We ran r2SCAN+U on Co5Cr3O16 (space group Cm) and found that its calculated energy band gap is 0.00 eV.
When a substitutional nitrogen impurity at the oxygen site in wurtzite zinc oxide is calculated with HSE06 hybrid DFT, the metastable (+/2+) defect level above the top of the valence band is 0.33 eV, the metastable (+/2+) defect level below the bottom of the conduction band is 2.20 eV, the metastable (0/+) defect level above the top of the valence band is 0.35 eV and the metastable (0/+) defect level below the bottom of the conduction band is 2.18 eV.